| compound | symmetry | case | theory | mean lattice thermal conductivity in HSE06 at 300 K [W/(m K)] | lattice thermal conductivity in its worst direction at 300 K by the Boltzmann equation in HSE06 [W/(m K)] | ratio of the best direction's lattice thermal conductivity to the worst's at 300 K by the Boltzmann equation in HSE06 | mean width of the phonons, as a share of their frequency, in HSE06 at 300 K [%] | share of the lattice thermal conductivity that is tunnelling between modes at 300 K by the Boltzmann equation in HSE06 [%] |
|---|---|---|---|---|---|---|---|---|
| ZnV2O6 | Pbcn | temperature: 300 | Boltzmann equation in the hybrid HSE06 | 2.15 | 1.59 | 1.95 | 4.2 | 35.32 |